DFT results

crystal  symmetry  functional  result
rhombohedral Ca2Zn3Si  No. 166  PET-OMAD-S (machine-learned potential)  cell volume V (hexagonal axes) 332.8 Å³; number of formula units Z 3; volume per atom 18.49 Å³
indium antimonide  -  CHGNet 0.3.0 (machine-learned potential)  cell volume V (Z = 4) 293.1 Å³
Ag2CdGeSSe3  Cm  PBEsol  cell volume V (16 atoms) 396.8 Å³; volume per atom 24.80 Å³
Ba4AsP11  P1  PBEsol  cell volume V 391.7 Å³; number of formula units Z 1
rhombohedral Ga2AlBN4  No. 160  r2SCAN  cell volume V (hexagonal axes) 235.0 Å³; number of formula units Z 3
orthorhombic hafnium oxide  No. 60  SevenNet-0 (machine-learned potential)  cell volume V 149.2 Å³; number of formula units Z 4
cubic Na3PoF  No. 221  PET-MAD-S 1.6 (machine-learned potential)  cell volume V 106.1 Å³; number of atoms in the cell 5
rhombohedral Zr2NiAl3  No. 166  r2SCAN  cell volume V (hexagonal axes, Z = 3) 298.6 Å³
tetragonal WRu2Si  No. 123  PBEsol  cell volume V (4 atoms) 53.37 Å³
delta-titanium hydride  No. 225  PBEsol  cell volume V 83.78 Å³; number of formula units Z 4
rhombohedral ZnSiSe3  No. 148  HSE06+D3(BJ)  cell volume V (hexagonal axes) 604.2 Å³; number of formula units Z 6; volume per atom 20.14 Å³
tetragonal AgCuBr2  No. 115  PBE+D3(BJ)  cell volume V 94.12 Å³; number of formula units Z 1
monoclinic ZrTaV2GeSi  No. 6  r2SCAN  cell volume V 187.8 Å³; number of formula units Z 2
rhombohedral BaPdAuGa  No. 160  r2SCAN  cell volume V (hexagonal axes, 12 atoms) 296.4 Å³; volume per atom 24.70 Å³
Nb5Ge3  I4/mcm  PBEsol  cell volume V (32 atoms) 521.9 Å³
rhombohedral bismuth ferrite  No. 161  PBEsol  cell volume V (hexagonal axes) 363.5 Å³; number of formula units Z 6; volume per atom 12.12 Å³
tetragonal Sr2Ti2Sb2OF2  No. 139  r2SCAN  cell volume V (Z = 2) 355.2 Å³; volume per atom 19.73 Å³
orthorhombic La3Y2Ag3  No. 71  r2SCAN  cell volume V 463.8 Å³; number of formula units Z 2
Ti4C2Bi2O  P-3m1  r2SCAN  cell volume V (9 atoms) 140.2 Å³; volume per atom 15.58 Å³
orthorhombic Si2Te  No. 63  LDA  cell volume V 293.9 Å³; number of formula units Z 4
cubic germanium telluride  -  PBEsol  cell volume V 205.7 Å³; number of formula units Z 4
tetragonal Ti2CuH3  No. 129  r2SCAN  cell volume V (12 atoms) 103.4 Å³; volume per atom 8.620 Å³
triclinic Na2LaNiGa2Al19O35  No. 2  r2SCAN  cell volume V 614.4 Å³; number of atoms in the cell 60
hcp lithium  -  PET-OMat-S (machine-learned potential)  cell volume V 40.17 Å³; number of atoms in the cell 2
monoclinic Li2CoNiO4  No. 12  PBEsol  cell volume V (Z = 2) 129.4 Å³
Zr8Ni3Ge  P422  PBEsol  cell volume V 218.2 Å³; number of formula units Z 1
tetragonal Ge3Si2C  No. 119  SevenNet-l3i5 (machine-learned potential)  cell volume V 221.6 Å³; number of atoms in the cell 12
Ba7Al4Ge9  Fmm2  r2SCAN  cell volume V 2331 Å³; number of formula units Z 4
orthorhombic CsYLuBr7  No. 38  PBEsol  cell volume V (Z = 2) 687.7 Å³
rhombohedral ThCo  No. 166  r2SCAN  cell volume V (hexagonal axes, 12 atoms) 277.1 Å³
orthorhombic Ta2NbN3  No. 38  PBEsol  cell volume V (12 atoms) 127.7 Å³
tetragonal V2Ag3  No. 139  MACE-MPA-0 (machine-learned potential)  cell volume V (10 atoms) 162.2 Å³